According to DFT (LDA), In₅N₂P₂As (#160) has a unit cell volume (hexagonal axes) of 636.3 Å³ and a number of formula units Z of 3.

At the DFT-r2SCAN level, Na2MgSn (P63/mmc) shows a unit cell volume of 220.6 Å³ and a number of atoms in the cell of 8.

At the r2SCAN+U level, U₂Gd₄O₁₁ (#5) shows a unit cell volume (34 atoms) of 479.1 Å³ and a volume per atom of 14.09 Å³.

According to rev-vdW-DF2, WCu₂Se₄ (#121) has a unit cell volume of 331.4 Å³ and a number of formula units Z of 2.